DFT results

Hf2MoMn3 [R-3m] / r2SCAN meta-GGA / Fermi-level DOS including spin-orbit effects 0.52 per eV per atom
HfCu2Zn10 [Fmmm, No. 69] / r2SCAN meta-GGA / lightness (L*) 79 / CIELAB a* 2 / CIE b* 0.00 / CIELAB chroma C* 2
CoAl(110) deposited on Ti-terminated Ti2SnC(0001) (211 MAX structure) / r2SCAN+rVV10 / work of separation 4.61 J/m² / metal–substrate work of adhesion Wa (not exceeding 2σ_metal) 4.61 J/m² / wetting angle 43.4 degrees / vertical distance across the interface 2.27 Å
Zr6Mn2Au [Immm] / r2SCAN + spin-orbit coupling / spin magnetisation 0.13 T
ZrIr3(110)/SiO2(100) (P4_12_12) interface / r2SCAN+rVV10 with HSE06 band edges (remark: this method failed a lab check: a barrier's change between two metals on one substrate) / n-SBH 3.92 eV / p-SBH 3.64 eV
BaCaZnP2 [Cmc2_1, No. 36], mobile holes (h⁺) / HSE06 + spin-orbit coupling / thermoelectric power (TEP) at room temperature with doping of 1e+18 per cubic centimetre 478 μV/K / thermoelectric power (TEP) at room temperature with doping of 1e+19 per cubic centimetre 289 μV/K / thermoelectric power (TEP) at room temperature with doping of 1e+20 per cubic centimetre 141 μV/K / thermoelectric power (TEP) at room temperature with doping of 1e+21 per cubic centimetre 36 μV/K
Bi2NiMnO6 [P21/c] / r2SCAN+U / principal component of the electric field gradient at the bismuth site -11.4 ×10²¹ V/m² / η of the EFG at Bi 0.43 / absolute value of the nuclear quadrupole coupling constant of bismuth 116 MHz / highest zero-field quadrupole resonance frequency of the Bi nuclei 19.1 MHz / principal component of the electric field gradient at the nickel site -0.81 ×10²¹ V/m² / η of the EFG at Ni 0.35
RaLa2Cr2O7 [I4/mmm, No. 139] / HSE06 hybrid DFT / calculated electronic band gap 3.9 eV
C14H16CoN6O4S2 [P-1, No. 2] / r2SCAN+rVV10 / elastic modulus c44 9.3 GPa / elastic modulus c55 8.1 GPa / elastic modulus c66 9.2 GPa / elastic modulus c14 -1.3 GPa / elastic modulus c15 0.6 GPa / elastic modulus c16 5.4 GPa
Ag3ThBr8 [R-3m, No. 166] / r2SCAN meta-GGA / Curie temperature TC 81 K / T_ord (mean field) 181 K / paramagnetic Curie temperature θp 174 K / energy span of the magnon dispersion 864 meV
Ni2HfSn [P6_3/mmc, No. 194] / r2SCAN meta-GGA / real relative permittivity (n² − k²) at 633 nm 6.9 / imaginary part of the dielectric function at 633 nm 15
Fm-3m Ag(100) on Fm-3m SrO(100) / r2SCAN+rVV10 with HSE06 band edges (remark: this method failed a lab check: a barrier's change between two metals on one substrate) / n-SBH 2.41 eV / p-SBH 2.37 eV
ZnPdO3 [R-3, No. 148] / r2SCAN meta-GGA / Zn c-axis RMS displacement at 298 K 0.090 Å / root-mean-square displacement of zinc perpendicular to the c axis at 298 K 0.077 Å / Pd c-axis RMS displacement at 298 K 0.063 Å / root-mean-square displacement of palladium perpendicular to the c axis at 298 K 0.056 Å / O c-axis RMS displacement at 298 K 0.082 Å / root-mean-square displacement of oxygen perpendicular to the c axis at 298 K 0.075 Å
La2Zn7Sn [P-4m2] / r2SCAN meta-GGA / shear modulus μ 41.3 GPa / elastic modulus 105 GPa / Poisson's ratio 0.27 / mass density 7.04 g/cc / bulk modulus of elasticity 74.8 GPa / universal elastic anisotropy (AU) 0.41
CePtH [Cmcm, No. 63] / r2SCAN meta-GGA / orbital-resolved DOS at EF for Ce 5d (eV⁻¹ per Ce atom) 0.34 / orbital-resolved DOS at EF for Ce 4f (eV⁻¹ per Ce atom) 1.52 / orbital-resolved DOS at EF for Pt 5d (eV⁻¹ per Pt atom) 0.14 / orbital-resolved DOS at EF for H 1s (eV⁻¹ per H atom) 0.020
Y2InSe [R-3m, No. 166] / r2SCAN meta-GGA / calculated electronic band gap 0.0 eV